| crystal | symmetry | theory | result | lab value |
|---|---|---|---|---|
| hexagonal Y$_3$IrPtAgIn$_3$ | P$\bar{6}$ | r2SCAN meta-GGA | E above hull 0.0 meV atom⁻¹; atomization energy per atom 4.74 eV/atom; N(E$_F$) 0.62 per eV per atom; Sommerfeld parameter γ from the bare DOS at E$_F$ 13.05 mJ/(mol K²); crystallographic density D$_x$ 9.32 g/cm3; formation energy with SOC -0.818 eV/atom | - |
| tetragonal Sr$_5$InSi$_2$ | I4/mcm | r2SCAN meta-GGA | E above hull 0.0 meV atom⁻¹; atomization energy per atom 3.09 eV/atom; N(E$_F$) 0.37 per eV per atom; Sommerfeld parameter γ from the bare DOS at E$_F$ 6.88 mJ/(mol K²); crystallographic density D$_x$ 3.62 g/cm3 | - |
| SrLa4P5 | Immm | r2SCAN+rVV10 | E above hull 77 meV atom⁻¹; atomization energy per atom 5.29 eV/atom; N(E$_F$) 0.67 per eV per atom; Sommerfeld parameter γ from the bare DOS at E$_F$ 15.8 mJ/(mol K²); crystallographic density D$_x$ 4.74 g/cm3 | - |
| rhombohedral Cu$_6$As | R$\bar{3}$m | r2SCAN meta-GGA | E above hull 65 meV atom⁻¹; atomization energy per atom 3.68 eV/atom; N(E$_F$) 0.24 per eV per atom; Sommerfeld parameter γ from the bare DOS at E$_F$ 3.99 mJ/(mol K²); crystallographic density D$_x$ 8.82 g/cm3 | Cu6As (algodonite, P63/mmc): density = 8.72 g/cm³ (calculated from the measured cell, X-ray cell) |
| rock-salt ErAs | - | r2SCAN meta-GGA | E above hull 0.0 meV atom⁻¹; N(E$_F$) 0.08 per eV per atom; Sommerfeld parameter γ from the bare DOS at E$_F$ 0.38 mJ/(mol K²); crystallographic density D$_x$ 8.48 g/cm3 | - |
| MnRh5Al4 | P4/mmm | r2SCAN meta-GGA | E above hull 11 meV atom⁻¹; atomization energy per atom 5.53 eV/atom; N(E$_F$) 0.16 per eV per atom; Sommerfeld parameter γ from the bare DOS at E$_F$ 3.7 mJ/(mol K²); crystallographic density D$_x$ 8.40 g/cm3 | - |
| trigonal Hf$_3$ZrC$_2$Se$_2$ | P3m1 | r2SCAN meta-GGA | E above hull 0.0 meV atom⁻¹; atomization energy per atom 6.96 eV/atom; N(E$_F$) 0.16 per eV per atom; Sommerfeld parameter γ from the bare DOS at E$_F$ 3.04 mJ/(mol K²); crystallographic density D$_x$ 10.48 g/cm3; formation energy with SOC -1.327 eV/atom | - |
| orthorhombic Ca$_2$Au$_3$Ga$_2$ | Cmcm | r2SCAN meta-GGA | E above hull 17 meV atom⁻¹; atomization energy per atom 3.58 eV/atom; N(E$_F$) 0.35 per eV per atom; Sommerfeld parameter γ from the bare DOS at E$_F$ 5.74 mJ/(mol K²); crystallographic density D$_x$ 8.98 g/cm3; formation energy with SOC -0.723 eV/atom | - |
| monoclinic MnOF | Pm | r2SCAN+U | E above hull 39 meV atom⁻¹; N(E$_F$) 0.06 per eV per atom; Sommerfeld parameter γ from the bare DOS at E$_F$ 0.42 mJ/(mol K²); crystallographic density D$_x$ 4.47 g/cm3 | - |
| tetragonal Au$_5$Zn | P4/mmm | r2SCAN meta-GGA | E above hull 16 meV atom⁻¹; atomization energy per atom 3.18 eV/atom; N(E$_F$) 0.26 per eV per atom; Sommerfeld parameter γ from the bare DOS at E$_F$ 3.72 mJ/(mol K²); crystallographic density D$_x$ 17.17 g/cm3; formation energy with SOC -0.086 eV/atom | - |
| trigonal TiV$_3$C$_2$P$_2$ | P3m1 | r2SCAN meta-GGA | E above hull 0.0 meV atom⁻¹; atomization energy per atom 5.97 eV/atom; N(E$_F$) 0.35 per eV per atom; Sommerfeld parameter γ from the bare DOS at E$_F$ 6.72 mJ/(mol K²); crystallographic density D$_x$ 5.23 g/cm3 | - |
| monoclinic Ca$_3$PdSb$_3$ | C2/m | r2SCAN+rVV10 | E above hull 66 meV atom⁻¹; atomization energy per atom 3.77 eV/atom; N(E$_F$) 0.38 per eV per atom; Sommerfeld parameter γ from the bare DOS at E$_F$ 6.30 mJ/(mol K²); crystallographic density D$_x$ 5.29 g/cm3; formation energy with SOC -0.990 eV/atom | - |
| Sc3ZrSn2N2 | P3m1 | r2SCAN meta-GGA | E above hull 52 meV atom⁻¹; atomization energy per atom 5.60 eV/atom; N(E$_F$) 0.37 per eV per atom; Sommerfeld parameter γ from the bare DOS at E$_F$ 6.96 mJ/(mol K²); crystallographic density D$_x$ 6.00 g/cm3; formation energy with SOC -1.369 eV/atom | - |
| Mg2Pt3Sn2 | R3m | r2SCAN meta-GGA | E above hull 42 meV atom⁻¹; atomization energy per atom 4.56 eV/atom; N(E$_F$) 0.38 per eV per atom; Sommerfeld parameter γ from the bare DOS at E$_F$ 6.23 mJ/(mol K²); crystallographic density D$_x$ 11.19 g/cm3; formation energy with SOC -0.668 eV/atom | - |
| monoclinic La$_{11}$Co$_4$In$_9$ | P2/m | r2SCAN meta-GGA | E above hull 55 meV atom⁻¹; atomization energy per atom 3.95 eV/atom; N(E$_F$) 0.58 per eV per atom; Sommerfeld parameter γ from the bare DOS at E$_F$ 33.1 mJ/(mol K²); crystallographic density D$_x$ 7.03 g/cm3 | - |
| orthorhombic Li$_2$Ce$_2$Ge$_3$ | Cmcm | r2SCAN meta-GGA | E above hull 0.0 meV atom⁻¹; atomization energy per atom 4.00 eV/atom; N(E$_F$) 0.32 per eV per atom; Sommerfeld parameter γ from the bare DOS at E$_F$ 5.25 mJ/(mol K²); crystallographic density D$_x$ 5.79 g/cm3 | - |
| ZrCoRuSn | F-43m | r2SCAN meta-GGA | E above hull 64 meV atom⁻¹; atomization energy per atom 5.46 eV/atom; N(E$_F$) 0.34 per eV per atom; Sommerfeld parameter γ from the bare DOS at E$_F$ 3.20 mJ/(mol K²); crystallographic density D$_x$ 9.47 g/cm3; formation energy with SOC -0.460 eV/atom | - |
| hexagonal Sr$_2$Rh$_2$Br | P6$_3$/mmc | r2SCAN+rVV10 | E above hull 0.0 meV atom⁻¹; atomization energy per atom 4.33 eV/atom; N(E$_F$) 0.49 per eV per atom; Sommerfeld parameter γ from the bare DOS at E$_F$ 5.80 mJ/(mol K²); crystallographic density D$_x$ 5.62 g/cm3 | - |
| LaZnGaAl2 | I-4m2 | r2SCAN meta-GGA | E above hull 49 meV atom⁻¹; atomization energy per atom 3.56 eV/atom; N(E$_F$) 0.22 per eV per atom; Sommerfeld parameter γ from the bare DOS at E$_F$ 2.60 mJ/(mol K²); crystallographic density D$_x$ 5.33 g/cm3 | - |
| ErFe₆Ga₆ intermetallic | Immm, No. 71 | r2SCAN meta-GGA | E above hull 0.0 meV atom⁻¹; N(E$_F$) 0.39 per eV per atom; Sommerfeld parameter γ from the bare DOS at E$_F$ 12.1 mJ/(mol K²); crystallographic density D$_x$ 8.34 g/cm3; net magnetic moment excluding 4f moments 13.05 μB per formula unit | - |
| orthorhombic Ca$_6$PtAg$_5$ | Cmmm | r2SCAN meta-GGA | E above hull 32 meV atom⁻¹; atomization energy per atom 3.11 eV/atom; N(E$_F$) 0.71 per eV per atom; Sommerfeld parameter γ from the bare DOS at E$_F$ 20.2 mJ/(mol K²); crystallographic density D$_x$ 5.58 g/cm3; formation energy with SOC -0.390 eV/atom | - |
| hexagonal MoCuP$_2$ | P6$_3$/mmc | r2SCAN meta-GGA | E above hull 91 meV atom⁻¹; atomization energy per atom 4.42 eV/atom; N(E$_F$) 0.33 per eV per atom; Sommerfeld parameter γ from the bare DOS at E$_F$ 3.08 mJ/(mol K²); crystallographic density D$_x$ 6.37 g/cm3 | - |
| monoclinic Ca$_2$RuN$_2$ | C2/m | r2SCAN meta-GGA | E above hull 84 meV atom⁻¹; atomization energy per atom 4.74 eV/atom; N(E$_F$) 0.38 per eV per atom; Sommerfeld parameter γ from the bare DOS at E$_F$ 4.50 mJ/(mol K²); crystallographic density D$_x$ 4.40 g/cm3 | - |
| cubic HfNiRuAl | F$\bar{4}$3m | r2SCAN meta-GGA | E above hull 83 meV atom⁻¹; atomization energy per atom 5.91 eV/atom; N(E$_F$) 0.57 per eV per atom; Sommerfeld parameter γ from the bare DOS at E$_F$ 5.36 mJ/(mol K²); crystallographic density D$_x$ 10.4 g/cm3; formation energy with SOC -0.691 eV/atom | - |
| monoclinic SrAu$_{11}$Ga | C2/m | r2SCAN meta-GGA | E above hull 7 meV atom⁻¹; atomization energy per atom 3.50 eV/atom; N(E$_F$) 0.25 per eV per atom; Sommerfeld parameter γ from the bare DOS at E$_F$ 7.5 mJ/(mol K²); crystallographic density D$_x$ 15.48 g/cm3; formation energy with SOC -0.252 eV/atom | - |
| CaLaCuGe | F-43m | r2SCAN meta-GGA | E above hull 117 meV atom⁻¹; atomization energy per atom 3.94 eV/atom; N(E$_F$) 0.26 per eV per atom; Sommerfeld parameter γ from the bare DOS at E$_F$ 2.44 mJ/(mol K²); crystallographic density D$_x$ 5.40 g/cm3 | - |
| tetragonal W$_2$MnRh$_9$ | P4/mmm | r2SCAN meta-GGA | E above hull 2 meV atom⁻¹; atomization energy per atom 5.96 eV/atom; N(E$_F$) 0.55 per eV per atom; Sommerfeld parameter γ from the bare DOS at E$_F$ 15.6 mJ/(mol K²); crystallographic density D$_x$ 13.31 g/cm3; formation energy with SOC -0.272 eV/atom | - |
| orthorhombic HfTi$_5$Rh$_6$ | Immm | r2SCAN meta-GGA | E above hull 22 meV atom⁻¹; atomization energy per atom 6.02 eV/atom; N(E$_F$) 0.78 per eV per atom; Sommerfeld parameter γ from the bare DOS at E$_F$ 22.1 mJ/(mol K²); crystallographic density D$_x$ 9.48 g/cm3; formation energy with SOC -0.818 eV/atom | - |
| rhombohedral YbPuRu$_2$ | R$\bar{3}$m | r2SCAN meta-GGA | E above hull 0.0 meV atom⁻¹; atomization energy per atom 4.70 eV/atom; N(E$_F$) 1.17 per eV per atom; Sommerfeld parameter γ from the bare DOS at E$_F$ 11.00 mJ/(mol K²); crystallographic density D$_x$ 13.23 g/cm3 | - |
| Y3Mo2N6 | I4/mmm | r2SCAN meta-GGA | E above hull 127 meV atom⁻¹; atomization energy per atom 5.97 eV/atom; N(E$_F$) 0.33 per eV per atom; Sommerfeld parameter γ from the bare DOS at E$_F$ 8.6 mJ/(mol K²); crystallographic density D$_x$ 6.26 g/cm3 | - |
| Ru2NbAl | Fm-3m | r2SCAN meta-GGA | E above hull 0.0 meV atom⁻¹; atomization energy per atom 6.40 eV/atom; N(E$_F$) 0.04 per eV per atom; Sommerfeld parameter γ from the bare DOS at E$_F$ 0.32 mJ/(mol K²); crystallographic density D$_x$ 9.18 g/cm3 | - |
| monoclinic Nb$_2$CoP | P2$_1$/m | r2SCAN meta-GGA | E above hull 13 meV atom⁻¹; atomization energy per atom 5.94 eV/atom; N(E$_F$) 0.53 per eV per atom; Sommerfeld parameter γ from the bare DOS at E$_F$ 5.00 mJ/(mol K²); crystallographic density D$_x$ 7.93 g/cm3 | - |